Rb₃TeF (Pm3̄m, cubic) / HSE06 / theoretical smallest direct gap: 3.15 eV / theoretical band gap with SOC: 2.91 eV / theoretical minimum vertical band gap in the presence of SOC: 2.91 eV
SmAsO4 (I41/amd) / HSE06 (remark: 4f levels left out) / theoretical smallest direct gap: 6.09 eV
CuSH (P2₁, monoclinic) / HSE06 / theoretical smallest direct gap: 2.78 eV / theoretical band gap with SOC: 2.75 eV
K2MnSe2 (Ibam) / HSE06 / theoretical smallest direct gap: 3.33 eV
RbIrSbO₆ (P312, trigonal) / HSE06 / theoretical smallest direct gap: 1.81 eV
Li₅Ni₃Sn₂O₁₀ (P1̄, triclinic) / HSE06 / theoretical smallest direct gap: 1.53 eV / theoretical band gap with SOC: 1.38 eV
C₁₀H₂₂Br₂N₄O₂ (P1̄, triclinic) / HSE06 / theoretical smallest direct gap: 5.78 eV / theoretical band gap with SOC: 5.61 eV
VP₂O₇ (P2₁, monoclinic) / HSE06 / theoretical smallest direct gap: 2.79 eV
Ba₃TaAs₃O (Pnma, orthorhombic) / HSE06 / theoretical smallest direct gap: 1.68 eV / theoretical band gap with SOC: 1.61 eV / theoretical minimum vertical band gap in the presence of SOC: 1.65 eV
BaCaBi₄O₈ (R3m, rhombohedral) / HSE06 / theoretical smallest direct gap: 2.62 eV / theoretical band gap with SOC: 1.73 eV / theoretical minimum vertical band gap in the presence of SOC: 2.22 eV
CsAgBi₂O₄ (C2/m, monoclinic) / HSE06 / theoretical smallest direct gap: 3.08 eV / theoretical band gap with SOC: 2.85 eV / theoretical minimum vertical band gap in the presence of SOC: 2.95 eV
Na₂YInO₄ (P2/m, monoclinic) / HSE06 / theoretical smallest direct gap: 4.21 eV / theoretical band gap with SOC: 4.11 eV
C₅HN₉O₄ (P2₁/c, monoclinic) / r2SCAN+rVV10 / theoretical smallest direct gap: 2.36 eV
diantimony pentasulfide (P2₁, monoclinic) / HSE06 / theoretical smallest direct gap: 2.63 eV
Li₂In₂SiS₆ (Cc, monoclinic) / HSE06 / theoretical smallest direct gap: 3.30 eV; vs experiment: band gap 3.61 eV
HgGe2O5 (P-1) / HSE06 / theoretical smallest direct gap: 3.04 eV